DFT results

Calculations on In2AlAs3 in I-4m2 with an independent-particle absorption spectrum (r²SCAN+rVV10, shifted to HSE06's gap) yield a limiting solar efficiency of a film 30 nm thick of 8.7 %, a calculated height of the onset of absorption above the band gap of 0.09 eV, a birefringence at 589 nm of 0.027 and a refractive index at 589 nm of 3.62.
Calculations on a neutral Ni vacancy (site 3 of 3) in Fe2Pt3Ni3 in Pmmm (32-atom cell) with GGA-PBEsol yield a density of states within about 0.4 eV of the Fermi level of 0.952 states/eV per atom, a spin polarisation near the Fermi level of -47.09 %, a net spin moment of the cell of 36.92 μB and a largest spin moment on one atom of 3.127 μB.
Calculations on Ni3Si(111)/ilmenite-type CaSnO3(0001) with r²SCAN+rVV10 yield a shortest distance across of 2.80 Å and an interface dipole of 1.76 eV.
With r²SCAN+rVV10, we obtain for FrAtBr2 in R-3m an electron density of states mass of 1.5 m_e, an effective density of conduction states at 300 K of 4.8e+19 per cm³, a distance to the next conduction band of 2.93 eV, a hole mass of 1.4 m_e, a hole density of states mass of 3.5 m_e and an effective density of valence states at 300 K of 1.6e+20 per cm³.
Calculations on Cd2AuPuO6 in C2/m with r²SCAN+U yield a mean Bader basin volume (Cd) of 15.9 Å³, a mean Bader basin volume (Au) of 19.8 Å³, a mean Bader basin volume (Pu) of 15.7 Å³ and a mean Bader basin volume (O) of 13.6 Å³.
Calculations on Ca6Co(CN2)2N3 in P21212 with r²SCAN yield an elastic constant (C44) of 13.6 GPa, an elastic constant (C55) of 39.0 GPa and an elastic constant (C66) of 41.3 GPa.
With r²SCAN, we obtain for Na2ZnF5 in Immm a states at the Fermi level per eV per atom of its element (Zn 3d) of 0.52 and a states at the Fermi level per eV per atom of its element (F 2p) of 0.28.
Calculations on Bi3Tl3Se2STe3 in Cm with sX-LDA yield a calculated smallest direct gap of 0.423 eV and a hole mass (harmonic mean over directions) of 0.136 m_e.